First-principles data

compound; space group; system; method; linear specific heat coefficient γ [mJ/(mol K²)]
NiHfAs2; -; (001) film, about 13 Å thick (on the ordered crystal's own axes), with P for the outermost As; PBEsol+DMFT; 3.984
AsNV2; #194; -; PBEsol+DMFT; 11.336